crystal, symmetry, system, method, remark, change of the net moment by a vacancy [μB]
Ba₂CeYTi₂N₆, P1̄, neutral nitrogen vacancy, r2SCAN meta-GGA, -, 0.75
Li₅Ni₃Sn₂O₁₀, P1, neutral oxygen vacancy, r2SCAN+U, -, 2
LiTlAgInSe₄, I4̄, neutral silver vacancy, r2SCAN+rVV10, -, 0.00
Cs₆MgTe₄, P6₃mc, neutral magnesium vacancy, r2SCAN+rVV10, -, 0.00
AgZn6Al17O32, P-4m2, neutral O vacancy, r2SCAN meta-GGA, -, 0.00
SrLu2O4, Pnma, neutral O vacancy, r2SCAN meta-GGA, -, 0.00
Ba₃La₂O₆, P3̄m1, neutral oxygen vacancy, r2SCAN meta-GGA, -, 1.08
BaAcAgTe₃, Pnma, neutral tellurium vacancy, r2SCAN+rVV10, -, 0.00
Ag₄Mg₈ZnAl₃Te₁₆, P4̄m2, neutral magnesium vacancy, r2SCAN meta-GGA, -, 0.00
FeCo₄, I4/m, neutral cobalt vacancy, r2SCAN meta-GGA, -, -1.99
epsilon-bismuth sesquioxide, Pccn, neutral oxygen vacancy, r2SCAN meta-GGA, -, 0.00
MgCdZn2O4, Pm, neutral O vacancy, r2SCAN meta-GGA, -, 0.00
Ag₈Ir₈O₂₇, Pm, neutral oxygen vacancy, r2SCAN meta-GGA, -, 1.39
ErTa₂N₄, Pnma, neutral nitrogen vacancy, r2SCAN meta-GGA, 4f moments left out, 0.00
lanthanum(III) molybdate (La₂Mo₃O₁₂), C2/c, neutral oxygen vacancy, r2SCAN meta-GGA, -, 0.00